First-principles data

orthorhombic La₃SbAs [Pnma] by r²SCAN+rVV10 => energy above the convex hull 46 meV/atom, cohesive energy (E_coh) 5.05 eV atom⁻¹, DOS at the Fermi level 0.42 per eV per atom, band-structure Sommerfeld coefficient γ_band 4.95 mJ/(mol K²), crystallographic density Dx 6.40 g/cm^3, formation energy with SOC -1.346 eV atom⁻¹
rhombohedral FeScIn₂O₆ [R3] by r²SCAN+U => vibrational entropy at 50 K 9 J/(mol K), vibrational entropy at 100 K 41 J/(mol K), vibrational entropy at 200 K 119 J/(mol K), vibrational entropy at 298 K 190 J/(mol K), vibrational entropy at 600 K 342 J/(mol K), vibrational entropy at 1000 K 464 J/(mol K)
orthorhombic YGeBi [Cmcm] by r²SCAN+rVV10 => energy above the convex hull 82 meV/atom, cohesive energy (E_coh) 4.33 eV atom⁻¹, DOS at the Fermi level 0.31 per eV per atom, band-structure Sommerfeld coefficient γ_band 2.19 mJ/(mol K²), crystallographic density Dx 8.11 g/cm^3, formation energy with SOC -0.667 eV atom⁻¹
orthorhombic Y₂PdGe [Amm2] by DFT-r2SCAN => energy above the convex hull 17 meV/atom, cohesive energy (E_coh) 5.02 eV atom⁻¹, DOS at the Fermi level 0.40 per eV per atom, band-structure Sommerfeld coefficient γ_band 3.76 mJ/(mol K²), crystallographic density Dx 6.48 g/cm^3
tetragonal GdRuAsO [P4/nmm] by DFT-r2SCAN => energy above the convex hull 0.0 meV/atom, cohesive energy (E_coh) 6.03 eV atom⁻¹, DOS at the Fermi level 0.23 per eV per atom, band-structure Sommerfeld coefficient γ_band 2.16 mJ/(mol K²), crystallographic density Dx 8.69 g/cm^3
Sr2MgWO6 [I4/m] by DFT-r2SCAN => vibrational entropy at 50 K 17 J/(mol K), vibrational entropy at 100 K 61 J/(mol K), vibrational entropy at 200 K 148 J/(mol K), vibrational entropy at 298 K 220 J/(mol K), vibrational entropy at 600 K 371 J/(mol K), vibrational entropy at 1000 K 493 J/(mol K)
tetragonal Zr₂Ti₅Co₂Ni [P4/mbm] by DFT-r2SCAN => energy above the convex hull 55 meV/atom, cohesive energy (E_coh) 5.09 eV atom⁻¹, DOS at the Fermi level 0.96 per eV per atom, band-structure Sommerfeld coefficient γ_band 22.6 mJ/(mol K²), crystallographic density Dx 6.16 g/cm^3
tetragonal Ta₆OsRu [P4/mmm] by PBEsol+DMFT => γ 8.592 mJ/(mol K²)
monoclinic Ta₂NbW₂Mo₄ [C2/m] by DFT-r2SCAN => energy above the convex hull 16 meV/atom, cohesive energy (E_coh) 6.89 eV atom⁻¹, DOS at the Fermi level 0.41 per eV per atom, band-structure Sommerfeld coefficient γ_band 8.82 mJ/(mol K²), crystallographic density Dx 13.58 g/cm^3, formation energy with SOC -0.135 eV atom⁻¹
monoclinic Ti₆NbMn₂ [C2/m] by DFT-r2SCAN => energy above the convex hull 28 meV/atom, cohesive energy (E_coh) 4.58 eV atom⁻¹, DOS at the Fermi level 1.05 per eV per atom, band-structure Sommerfeld coefficient γ_band 22.23 mJ/(mol K²), crystallographic density Dx 5.84 g/cm^3
tetragonal Mn₃Pt₄Ga [I4/mmm] by DFT-r2SCAN => energy above the convex hull 17 meV/atom, cohesive energy (E_coh) 5.14 eV atom⁻¹, DOS at the Fermi level 0.19 per eV per atom, band-structure Sommerfeld coefficient γ_band 3.52 mJ/(mol K²), crystallographic density Dx 14.29 g/cm^3, formation energy with SOC -0.704 eV atom⁻¹
monoclinic Ba₈RhPt₂Au [P2/m] by DFT-r2SCAN => energy above the convex hull 1 meV/atom, cohesive energy (E_coh) 3.61 eV atom⁻¹, DOS at the Fermi level 0.35 per eV per atom, band-structure Sommerfeld coefficient γ_band 9.8 mJ/(mol K²), crystallographic density Dx 5.60 g/cm^3, formation energy with SOC -0.540 eV atom⁻¹
tetragonal Sn₃Te [P4/mmm] by r²SCAN+rVV10 => energy above the convex hull 67 meV/atom, cohesive energy (E_coh) 3.30 eV atom⁻¹, DOS at the Fermi level 0.37 per eV per atom, band-structure Sommerfeld coefficient γ_band 3.52 mJ/(mol K²), crystallographic density Dx 6.81 g/cm^3, formation energy with SOC -0.068 eV atom⁻¹
tetragonal TiMn₂Co₅ [I4/mmm] by DFT-r2SCAN => energy above the convex hull 42 meV/atom, cohesive energy (E_coh) 4.55 eV atom⁻¹, DOS at the Fermi level 0.63 per eV per atom, band-structure Sommerfeld coefficient γ_band 11.84 mJ/(mol K²), crystallographic density Dx 7.84 g/cm^3
orthorhombic Ca₂Pd₂Sn [Fdd2] by DFT-r2SCAN => energy above the convex hull 0.0 meV/atom, cohesive energy (E_coh) 3.94 eV atom⁻¹, DOS at the Fermi level 0.20 per eV per atom, band-structure Sommerfeld coefficient γ_band 2.40 mJ/(mol K²), crystallographic density Dx 5.90 g/cm^3, formation energy with SOC -0.810 eV atom⁻¹
orthorhombic Pt₃Ni₃Mg₂ [Pmmm], at the lattice parameters of Pt₃Ni₃Zn₂ by PBEsol+DMFT => γ 45.680 mJ/(mol K²)